{"formula": "CsKIn2Sb8", "sg": "No. 3", "case": "temperature: 600, carriers: electrons, doping: 19", "xc": "AMSET, without screening, in r2SCAN with spin-orbit coupling", "electron mobility at 600 K (AMSET) [cm² V⁻¹ s⁻¹]": 17, "AMSET-predicted Seebeck coefficient α at 600 K for 10¹⁹ cm⁻³ electron doping [μV/K]": -488}
{"formula": "Ga2Te5 (digallium pentatelluride)", "sg": "No. 87", "case": "temperature: 600, bands: hse06, carriers: electrons, doping: 19", "xc": "AMSET without the carriers' screening of phonons (r2SCAN's bands fitted to HSE06's, with spin-orbit coupling)", "electron mobility at 600 K (AMSET) [cm² V⁻¹ s⁻¹]": 85, "AMSET electron mobility along the second-best axis at 600 K [cm² V⁻¹ s⁻¹]": 70, "POP share of the total electron scattering rate at 600 K (pure crystal) [%]": 96, "electron POP scattering rate at 600 K (undoped crystal) [per ps]": 71.5, "electron drift mobility μ computed using AMSET at a carrier density of 10¹⁹ cm⁻³ and 600 K [cm² V⁻¹ s⁻¹]": 75, "n-type electrical conductivity from AMSET at a carrier density of 10¹⁹ cm⁻³ and T = 600 K [S/cm]": 120}